Simulation summary

Task: estimate the r2SCAN result for YSc3Ag2 intermetallic (Pmc21).
Answer: resistivity–mean free path product along the worst axis 51.8 ×10⁻¹⁶ Ω m²

Q: What does r2SCAN+SOC give for As substituting for Si (site 3 of 3) in 5H-CaAlSi (P-6m2) (1 in 20)?
A: The DOS within ~0.4 eV of E_F is 0.310 states/eV per atom.

Task: estimate the r2SCAN+U result for potassium plutonium fluoride (K5PuF9) (Cmc21).
Answer: Pu-projected spin moment magnitude from a calculation with spin-orbit coupling 3.41 μ_B and total spin magnetic moment with spin-orbit coupling 3.85 μB per formula unit

Q: What does r2SCAN give for cubic Zn3B7O13Cl boracite?
A: The EFG tensor eigenvalue V_zz for Zn is 12.3 ×10²¹ V/m², the EFG asymmetry parameter η at the Zn site is 0.00, the absolute value of the nuclear quadrupole coupling constant of zinc is 36.4 MHz, the maximum zinc nuclear quadrupole resonance (NQR) frequency is 10.9 MHz and the EFG tensor eigenvalue V_zz for Cl is 0.00 ×10²¹ V/m².